Calculated properties

Compound & Symmetry & Theory & Remark & Result \\
\hline
wolframite-type MnMoO4 & P2/c & r2SCAN+D3 & D3 may have made this false & unit-cell volume (12 atoms) 132.6 Å³ \\
ZnHfF$_{6}$ & R-3 & DFT-PBEsol & - & cell volume V (hexagonal axes) 382.3 Å³; number of formula units Z 3; volume per atom 15.93 Å³ \\
GaAl2InO6 & R3 & DFT-PBEsol & - & unit cell volume (hexagonal axes) 294.7 Å³; number of formula units Z 3 \\
RbSbBrF3 & P-1 & DFT-r2SCAN & - & cell volume V (Z = 2) 270.4 Å³ \\
gallium selenide & Fm-3m & DFT (LDA) & - & unit cell volume (8 atoms) 155.5 Å³ \\
BaCdSb$_{2}$ & I4/mmm & PET-OMAD-S (machine-learned potential) & - & cell volume (Z = 4) 491.4 Å³ \\
CaSiF6 & R-3 & DFT-PBEsol & - & cell volume V (hexagonal axes) 336.2 Å³; number of formula units Z 3 \\
Zn$_{2}$GeSiN$_{4}$ & P2$_{1}$ & MACE-MPA-0 (machine-learned potential) & - & unit cell volume 179.7 Å³; number of atoms in the cell 16 \\
wurtzite-derived Mg$_{2}$SbN$_{3}$ & - & DFT-PBEsol & - & conventional cell volume (24 atoms) 324.8 Å³; volume per atom 13.54 Å³ \\
AuBi & I4/m & PET-OMAD-S (machine-learned potential) & - & unit cell volume (16 atoms) 413.0 Å³; volume per atom 25.81 Å³ \\
K$_{2}$EuSiSe$_{5}$ & P2$_{1}$/c & rev-vdW-DF2 & - & unit cell volume 1005 Å³; number of atoms in the cell 36 \\
Be$_{3}$In$_{2}$O$_{4}$ & P-42$_{1}$m & DFT-r2SCAN & - & unit-cell volume (Z = 8) 864.0 Å³; volume per atom 12.00 Å³ \\
Ba2ZnTeO6 & R-3m & DFT-PBEsol & - & conventional cell volume (hexagonal axes) 837.1 Å³; number of atoms in the cell 60; volume per atom 13.95 Å³ \\
Zr2CN & R-3m & DFT-PBEsol & - & unit cell volume (hexagonal axes, 24 atoms) 294.9 Å³ \\
CrSi2 & I4/mmm & SevenNet-0 (machine-learned potential) & - & unit cell volume (6 atoms) 71.55 Å³ \\
Li$_{2}$Ca$_{4}$PNSe$_{2}$ & I4/mmm & DFT-PBEsol & - & conventional cell volume 425.2 Å³; number of formula units Z 2; volume per atom 21.26 Å³ \\